DFT results

At the r2SCAN level, L10 PtZn shows a spectral width of the indefinite-permittivity range of 0.00 eV and a mean ε2 over 800–2500 nm (interband only, no Drude term) of 10.
At the r2SCAN level, the Tb-Ni-Ga compound TbNi3Ga2 (P6/mmm, no. 191) shows a spectral width of the indefinite-permittivity range of 0.00 eV and a mean ε2 over 800–2500 nm (interband only, no Drude term) of 37.
According to r2SCAN, the Ag-Au-Sn compound Ag2AuSn2 (P-1, no. 2) has a spectral width of the indefinite-permittivity range of 0.00 eV and a mean ε2 over 800–2500 nm (interband only, no Drude term) of 44.
According to r2SCAN, the Zr-Ir-In compound Zr6IrIn (R-3, no. 148) has a spectral width of the indefinite-permittivity range of 0.00 eV and a mean ε2 over 800–2500 nm (interband only, no Drude term) of 46.
At the r2SCAN level, the La-Sn compound La2Sn3 (P4/mbm, no. 127) shows a spectral width of the indefinite-permittivity range of 0.00 eV and a mean ε2 over 800–2500 nm (interband only, no Drude term) of 37.
At the r2SCAN level, the Y-Cu-Al compound YCu4Al (Cmmm, no. 65) shows a spectral width of the indefinite-permittivity range of 0.00 eV and a mean ε2 over 800–2500 nm (interband only, no Drude term) of 35.
According to r2SCAN, the Mg-Ag-In compound Mg3AgIn12 (P4/mmm, no. 123) has a spectral width of the indefinite-permittivity range of 0.00 eV and a mean ε2 over 800–2500 nm (interband only, no Drude term) of 80.
According to r2SCAN, the Mg-Ir-Pd compound Mg6IrPd2 (P-3m1, no. 164) has a spectral width of the indefinite-permittivity range of 0.00 eV and a mean ε2 over 800–2500 nm (interband only, no Drude term) of 45.
At the r2SCAN level, the Sr-Rh-Zn compound SrRhZn2 (Cmcm, no. 63) shows a spectral width of the indefinite-permittivity range of 0.00 eV and a mean ε2 over 800–2500 nm (interband only, no Drude term) of 28.
At the r2SCAN level, Ni2Cu (I4/mmm) shows a spectral width of the indefinite-permittivity range of 0.00 eV and a mean ε2 over 800–2500 nm (interband only, no Drude term) of 63.
At the r2SCAN level, the Zr-Ni-Rh compound Zr2NiRh (P2_1/m, no. 11) shows a spectral width of the indefinite-permittivity range of 0.00 eV and a mean ε2 over 800–2500 nm (interband only, no Drude term) of 37.
According to r2SCAN, the Y-Mg-Pt-Al compound Y3Mg3PtAl2 (P-62m, no. 189) has a spectral width of the indefinite-permittivity range of 0.00 eV and a mean ε2 over 800–2500 nm (interband only, no Drude term) of 36.
At the r2SCAN level, strontium iridium palladium silicide (SrIrPdSi2) (I-4m2, no. 119) shows a spectral width of the indefinite-permittivity range of 0.00 eV and a mean ε2 over 800–2500 nm (interband only, no Drude term) of 29.
At the r2SCAN level, the Fe-Ni compound Fe3Ni5 (Cmmm, no. 65) shows a spectral width of the indefinite-permittivity range of 0.00 eV and a mean ε2 over 800–2500 nm (interband only, no Drude term) of 29.
According to r2SCAN, MgZrPd (P-62m) has a spectral width of the indefinite-permittivity range of 0.00 eV and a mean ε2 over 800–2500 nm (interband only, no Drude term) of 42.
At the r2SCAN level, the Pt-Cd-Ga compound Pt3Cd2Ga (R-3m, no. 166) shows a spectral width of the indefinite-permittivity range of 0.00 eV and a mean ε2 over 800–2500 nm (interband only, no Drude term) of 31.
According to r2SCAN, Ba4CaMg3 (Pmmm) has a spectral width of the indefinite-permittivity range of 0.00 eV and a mean ε2 over 800–2500 nm (interband only, no Drude term) of 28.
At the r2SCAN+rVV10 level, Au2Bi3 (C2/c) shows a spectral width of the indefinite-permittivity range of 0.00 eV and a mean ε2 over 800–2500 nm (interband only, no Drude term) of 77.
According to r2SCAN, Hf2Pd2Cu2InAl (P-4m2, no. 115) has a spectral width of the indefinite-permittivity range of 0.00 eV and a mean ε2 over 800–2500 nm (interband only, no Drude term) of 27.
At the r2SCAN level, Au3In2Ga2 (C2/m) shows a spectral width of the indefinite-permittivity range of 0.00 eV and a mean ε2 over 800–2500 nm (interband only, no Drude term) of 54.